First-principles data

wurtzite CdSe was studied in PBE+D3(BJ), where its conventional cell volume equals 115.6 Å³ and its number of formula units Z equals 2.
Within r²SCAN, ScZr2In in Cmcm is found to have a unit cell volume (Z = 4) of 361.6 Å³.
HgCd4Se4Te in Imm2 was studied in vdW-DF3-opt2, where its cell volume V (20 atoms) equals 608.1 Å³ and its volume per atom equals 30.41 Å³.
Within r²SCAN+rVV10, K2Ca(OH)2Se·6H2O in P4mm is found to have a volume of the unit cell of 247.0 Å³ and a number of atoms in the cell of 26.
Si2CGe in P-4m2 was studied in r²SCAN, where its cell volume V (8 atoms) equals 120.6 Å³ and its volume per atom equals 15.08 Å³.
Zn4SSe2Te in Cmmm was studied in r²SCAN, where its unit cell volume equals 308.6 Å³ and its number of formula units Z equals 2.
Within PBE+D3(BJ)+SOC, NiAs-type SnCu in P63/mmc is found to have a volume of the unit cell of 73.78 Å³ and a number of atoms in the cell of 4.
Within MACE-MPA-0+D3(BJ) (machine-learned potential), Mo2S3Se in P2/m is found to have a unit cell volume of 219.9 Å³, a number of atoms in the cell of 12 and a volume per atom of 18.32 Å³.